We ran r²SCAN+DMFT at 600 K with a fixed double counting on VCo<sub>4</sub>Ga<sub>3</sub> (I4/mmm, No. 139) (double counting: fixed, kelvin: 600) and found that its smaller of the magnetic-ion shares of the valence and conduction band edge states in DMFT, taken as 0 when no gap exists or a wide band sets it is 0.00 %.
When a substitutionally disordered alloy of MgSe<sub>0.756</sub>S<sub>0.244</sub> (F-43m, No. 216) is calculated with HSE06 hybrid DFT, the theoretical E<sub>gap</sub> is 3.78 eV.
When La<sub>7</sub>Rh<sub>3</sub> (P6<sub>3</sub>mc, No. 186) is calculated with r2SCAN meta-GGA, the Δ<sub>SC</sub> is 0.58 meV, the superconducting gap spread is 16 %, the London penetration length is 140 nm, the coherence length ξ is 41 nm, the electronic heat capacity coefficient renormalised by electron-phonon coupling is 42 mJ/(K² mol of formula units) and the D(E<sub>F</sub>) including both spins is 0.96 per eV per atom.
When GdY15O24 (C2) (at 300 K) is calculated with r2SCAN meta-GGA, the grain-interior phonon thermal conductivity parallel to a at 100 nm grain size is 5.1 W/m·K, the lattice contribution to the thermal conductivity along b within one grain of size 100 nm is 5.3 W/m·K and the κ<sub>L</sub> along c in a single 100 nm grain is 5.3 W/m·K.
When copper(II) metaphosphate (C2/c, No. 15) is calculated with r²SCAN and HSE06, the static dielectric constant is 4.3.
We ran r²SCAN+rVV10 on C<sub>8</sub>H<sub>13</sub>ClN<sub>2</sub>O<sub>4</sub>Pd (P2<sub>1</sub>/m, No. 11) and found that its C 2p orbital occupancy per atom is 2.9, its occupied C 2p band center relative to the valence band maximum is -4.63 eV, its O 2p orbital occupancy per atom is 4.7, its occupied O 2p band center relative to the valence band maximum is -3.15 eV, its Cl 3p orbital occupancy per atom is 1.4 and its occupied Cl 3p band center relative to the valence band maximum is -7.71 eV.
We ran r2SCAN meta-GGA on SrPdTeO<sub>6</sub> (P312, No. 149) (remark: signs depend on the cell's orientation) and found that its piezoelectric coefficient d<sub>14</sub> is -2.4 pC/N and its piezoelectric coefficient d<sub>22</sub> is -2.9 pC/N.
We ran r²SCAN+rVV10 on NH<sub>4</sub>InCl<sub>3</sub> (P1, No. 1) and found that its cell volume per atom is 17.4 Å^3/atom.